First-principles data

* AuCs3Sn4 (Pmmn), start: r²SCAN, carriers: electrons: G₀W₀@r2SCAN smallest principal electron effective mass (G₀W₀) 0.35 m0, electron effective mass m* from one-shot GW along the axis of largest mass 1.08 m0, G0W0 electron density-of-states effective mass 0.82 m0, assured DOS mass m_d* for electrons from G₀W₀ 0.82 m0, G0W0 Fermi surface complexity factor for electrons 2, assured G₀W₀ conduction-band complexity factor 2